Crystal	Theory	Remark	n-type SBH [eV]	p-type SBH [eV]
LaTe (100) (Fm-3m)/RuSi (100) (P2_13)	r2SCAN+rVV10 with HSE06 band edges	this method failed a lab check: a barrier's change between two metals on one substrate	0.44	0.26